Calculated properties

4H-SnS$_2$, neutral point defect v$_{Sn}$, Sn-rich by r²SCAN+rVV10 -> change of net moment 0.0 μB
ordered Ba$_{0.25}$Sr$_{0.75}$TiO$_3$ (I4mm, no. 107), neutral point defect v$_{Ti}$, Ti-rich by r²SCAN -> change of net moment 0.0 μB
Mn1 O7 Te1 V2 (P-1, no. 2), neutral point defect Va$_{Mn}$, Mn-rich by r²SCAN+U -> change of net moment -7 μB
Ca2MnCrO6 (P-1), neutral Ca vacancy, site 2i at 0.01 0.54 0.25, Ca-rich by r²SCAN+U -> change of net moment -2 μB
strontium manganese iridium oxide SrMnIrO$_6$ (P312, no. 149), neutral point defect v$_{Sr}$, Sr-rich by r²SCAN+U -> change of net moment 0.0 μB
Fe2BP3O12 (P63/m), neutral B vacancy, B-rich by r²SCAN+U -> change of net moment 1 μB
double perovskite NaLaFeWO$_6$, neutral point defect v$_{La}$, La-rich by r²SCAN+U -> change of net moment 1 μB
VO$_2$(M2), neutral point defect Va$_{V}$, site 4i at 0.26 0 0.49, V-rich by r²SCAN+U -> change of net moment -5 μB
Hg2ZnS3 (P3m1), neutral Hg vacancy, site 1b at 1/3 2/3 0.35, Hg-rich by r²SCAN -> change of net moment 0.0 μB